{"compound": "Li3FeN2", "space_group": "Ibam", "system": "at 300 K", "method": "r²SCAN", "lattice thermal conductivity within one 100 nm grain (a) [W/(m K)]": 8.7, "lattice thermal conductivity within one 100 nm grain (b) [W/(m K)]": 4.8, "lattice thermal conductivity within one 100 nm grain (c) [W/(m K)]": 16}
{"compound": "Sr2Ni4Ga3Sn", "space_group": "P-4m2", "method": "r²SCAN", "resistivity times mean free path along worst axis [×10⁻¹⁶ Ω m²]": 29.2}
{"compound": "B2 NiMn", "space_group": "No. 221", "method": "r2SCAN-L", "remark": "doubtful: it includes the strain energy of another functional's geometry", "energy of formation [eV/atom]": -0.15}
{"compound": "Cs2Sn2As2Se", "space_group": "No. 12", "method": "HSE", "calculated band gap with spin-orbit coupling [eV]": 0.00}
{"compound": "BaPdWO6", "space_group": "P312", "method": "r²SCAN", "rms displacement at 298 K (Ba, c) [Å]": 0.085, "rms displacement at 298 K (Ba, perpendicular to c) [Å]": 0.112, "rms displacement at 298 K (Pd, c) [Å]": 0.091, "rms displacement at 298 K (Pd, perpendicular to c) [Å]": 0.072, "rms displacement at 298 K (W, c) [Å]": 0.093, "rms displacement at 298 K (W, perpendicular to c) [Å]": 0.073}
{"compound": "RbK2CrF6", "space_group": "P21/c", "method": "r2SCAN+U", "net moment [μB/atom]": 0.30}
{"compound": "CaPd4Zn8", "space_group": "No. 139", "method": "r²SCAN", "colour CIELAB (L*)": 85, "colour CIELAB (a*)": 0.00, "colour CIELAB (b*)": 9, "colour CIELAB (C*)": 9}
{"compound": "Ba3Dy2O5Cl2", "space_group": "No. 139", "method": "HSE", "remark": "4f levels left out", "calculated band gap [eV]": 5.09}
{"compound": "Rb2PaO4", "space_group": "I4/mmm", "method": "r²SCAN", "states at the Fermi level [per eV per atom]": 0.23}
{"compound": "BiSbTe3", "space_group": "No. 10", "system": "antisite Te on the Bi sublattice (Te_{Bi})", "method": "HSE", "transition level above valence band (+1/-1) [eV]": 0.36, "transition level below conduction band (+1/-1) [eV]": 0.28}
{"compound": "Zr3CBi", "space_group": "Cmcm", "method": "r²SCAN", "permittivity at 633 nm (ε1)": 2.6, "permittivity at 633 nm (ε2)": 16}
{"compound": "TiMn2Pt", "space_group": "No. 123", "method": "r²SCAN", "net moment [μB/atom]": 1.46}